Calculated properties

Within r2SCAN+rVV10, barium trisulfide (BaS3) (space group P21212) is found to have an rms displacement of Ba along the a axis at 298 K of 0.101 angstrom, a r.m.s. amplitude of vibration of barium parallel to the b axis at 298 K of 0.126 angstrom, a r.m.s. amplitude of thermal vibration of Ba along the c-axis at T = 298 K of 0.125 angstrom, an rms displacement of S along the a axis at 298 K of 0.148 angstrom, a r.m.s. amplitude of vibration of sulfur parallel to the b axis at 298 K of 0.117 angstrom and a r.m.s. amplitude of thermal vibration of S along the c-axis at T = 298 K of 0.116 angstrom. ErCoC2 (space group Amm2) was studied in r²SCAN, where its rms displacement of C along the a axis at 298 K equals 0.078 angstrom, its r.m.s. amplitude of vibration of carbon parallel to the b axis at 298 K equals 0.058 angstrom and its r.m.s. amplitude of thermal vibration of C along the c-axis at T = 298 K equals 0.065 angstrom.